CaMn₃Ga₄O₁₂ [Im3̄] by r2SCAN+U -> field gradient Vzz (Ca) 0.00 ×10²¹ V/m², field gradient Vzz (Mn) 11.0 ×10²¹ V/m², field gradient's asymmetry (Mn) 0.30, quadrupole coupling size (Mn) 87.8 MHz, highest NQR line (Mn) 25.9 MHz, field gradient Vzz (Ga) 0.29 ×10²¹ V/m²
SFMO [P4/mmm] by DFT (r2SCAN) (remark: doubtful) -> net magnetic moment 0.4 μB per atom [expt.: Sr2FeMoO6 (tetragonal double perovskite, I4/m): saturation moment per atom 0.326 μB (polycrystal, 5 K, magnetisation curve)]